Calculated properties

formula & space group & method & ratio of upper to lower edge energy of the lowest-energy phonon gap with the r2SCAN meta-GGA (taken as 1 if gapless) & vibrational zero-point energy at the r²SCAN level [meV atom⁻¹] & S_vib(298 K, r2SCAN) [J/(mol K)] \\
\hline
Sr₄Bi₂O & I4mm, #107 & r2SCAN+rVV10, harmonic & 1.13 & 22.6 & 302.4 \\